{"formula": "In₂RhCo", "sg": "Fm-3m, No. 225", "xc": "r²SCAN", "unit cell volume [Å³]": 257.4, "number of atoms in the cell": 16}
{"formula": "SnInNa", "sg": "Pnma, No. 62", "xc": "r²SCAN", "unit cell volume (Z = 4) [Å³]": 337.1, "volume per atom [Å³]": 28.09}
{"formula": "AuCdCsS₂", "sg": "Cmme, No. 67", "xc": "HSEsol", "unit cell volume (20 atoms) [Å³]": 555.2}
{"formula": "Zn3MnFe8S16", "sg": "P-421c", "xc": "r²SCAN", "unit cell volume (56 atoms) [Å³]": 1166, "volume per atom [Å³]": 20.82}